Within PBEsol, AlTiSb [P4/nmm, No. 129] is found to have a lowest Γ-point phonon frequency excluding acoustic modes (imaginary reported as negative) of 75.97 cm⁻¹, a phonon resistivity ρ_ph perpendicular to c at T = 300 K of 27.07 μΩ·cm, a c-axis ρ_e-ph at 300 K of 62.65 μΩ·cm, an electron-phonon mass enhancement parameter λ of 0.585 and an electron mean free path at 300 K of 3.737 nm.

O on Se's site in InSe3 [P1] (site 1a at 0.56 0.9 0.86, in the growth that favours it most) was studied in r2SCAN+rVV10 with HSE06 band edges (remark: further charges may be stable), where its defect formation enthalpy with the Fermi energy at midgap equals 1.03 eV.

Within r2SCAN, Nb4TiSr3O15 [Pc, No. 7] is found to have an average net Bader charge per Sr atom of 1.66 e, an average net Bader charge per Ti atom of 2.33 e, an average net Bader charge per Nb atom of 2.89 e and an average net Bader charge per O atom of -1.26 e.

Within r2SCAN+U, Np2MnLiO8 [Cmmm, No. 65] is found to have a magnetic moment per atom of 0.00 μ_B/atom.

Within r2SCAN+U, NiTb2BaO5 [Immm, No. 71] is found to have a barium 5p occupation number per atom of 5.9, a VBM-referenced center of mass of the occupied Ba 5p partial DOS of -11.87 eV, a terbium 5d occupation number per atom of 1.3, a VBM-referenced center of mass of the occupied Tb 5d partial DOS of -3.07 eV, a nickel 3d occupation number per atom of 8.2 and a VBM-referenced center of mass of the occupied Ni 3d partial DOS of -2.93 eV.

Sr2Ge(100) deposited on Sr2Si(100), lattice match 2 was studied in r2SCAN+rVV10, where its ideal work of separation equals 1.44 J m-2, its shortest nearest-neighbor distance across the interface equals 3.23 angstrom and its interfacial dipole equals 0.0426 eV.

Within HSE06, K2AtCl [R-3m, No. 166] is found to have a calculated energy gap of 3.99 eV.

K2ThTeO6 [Fm-3m] was studied in r2SCAN, where its E above hull equals 0.0 meV per atom, its crystal binding energy relative to isolated atoms equals 5.07 eV/atom, its theoretical density equals 5.90 g/cm3 and its energy of formation including the spin-orbit interaction equals -2.371 eV/atom.

Within r2SCAN, Pt2Er [Fd-3m, No. 227] is found to have an average QTAIM atomic volume of Er of 15.1 Å3 and an average QTAIM atomic volume of Pt of 19.9 Å3.

KMn(SO4)2 [C2/m] was studied in r2SCAN+U, where its paramagnetic Curie temperature θ_p equals -20 K.

TlScC2O6 [C2/c, No. 15] was studied in r2SCAN, where its main component V_zz of the EFG tensor at Tl equals 8.62 ×10²¹ V/m², its electric field gradient asymmetry η at the thallium nucleus equals 0.06, its main component V_zz of the EFG tensor at Sc equals -1.53 ×10²¹ V/m², its electric field gradient asymmetry η at the scandium nucleus equals 0.37, its Sc quadrupolar coupling constant C_Q (absolute value) equals 8.16 MHz and its position of the highest-frequency peak in the scandium NQR spectrum equals 1.72 MHz.

Within r2SCAN+rVV10, Cs3PCl6 [P21/c, No. 14] is found to have a main component V_zz of the EFG tensor at P of 0.175 ×10²¹ V/m² and an electric field gradient asymmetry η at the phosphorus nucleus of 0.92.

GaInHgS4 [P2, No. 3] (2 + 2 superlattice) was studied in PBEsol, where its directionally averaged hole effective mass (harmonic mean) equals 0.365 m_0.

Within r2SCAN, Mo3As [I-42m, No. 121] is found to have a cell volume per atom of 15.4 Å³ per atom.

Hole transport in osmium digermanide [C2/m, No. 12] was studied in HSE06 + SOC, where its Seebeck coefficient at 900 K and a carrier concentration of 1e+18 cm⁻³ equals 77 μV/K, its Seebeck coefficient at 900 K and a carrier concentration of 1e+19 cm⁻³ equals 98 μV/K, its Seebeck coefficient at 900 K and a carrier concentration of 1e+20 cm⁻³ equals 204 μV/K and its Seebeck coefficient at 900 K and a carrier concentration of 1e+21 cm⁻³ equals 109 μV/K.

palladium dioxide [Pbcn, No. 60] was studied in r2SCAN+U, where its theoretical density equals 7.33 g/cm3. In the lab, PdO2 (rutile, P42/mnm) shows a density of 7.44 g/cm³ (powder, pycnometric).